{"compound": "trigonal Nb2WVS8", "space_group": "P3m1", "method": "DFT-LDA", "net magnetisation [μB per formula unit]": 0.44}
{"compound": "monoclinic Cu2O3", "space_group": "C2/m", "method": "r2SCAN meta-GGA", "net magnetisation [μB per formula unit]": 0.00}
{"compound": "La2NiO4", "space_group": "P42/ncm", "method": "r²SCAN+U", "net magnetisation [μB per formula unit]": 0.00}
{"compound": "rhombohedral VIn2AlO6", "space_group": "R3", "method": "r²SCAN-L", "remark": "other calculations of this phase find no net moment", "net magnetisation [μB per formula unit]": 2.0}
{"compound": "cubic Hf6PtPb", "space_group": "Pm-3", "method": "r2SCAN meta-GGA", "net magnetisation [μB per formula unit]": 0.00}
{"compound": "rhombohedral NpB6O12", "space_group": "R-3", "method": "r2SCAN meta-GGA", "remark": "the magnetic order is undecided", "net magnetisation [μB per formula unit]": 1.00}
{"compound": "hexagonal MoReS4", "space_group": "P-6m2", "method": "DFT-LDA", "net magnetisation [μB per formula unit]": 0.00}
{"compound": "tetragonal TiVCo2Sb2", "space_group": "P-4m2", "method": "TM", "remark": "another spin order may be lower", "net magnetisation [μB per formula unit]": 0.99}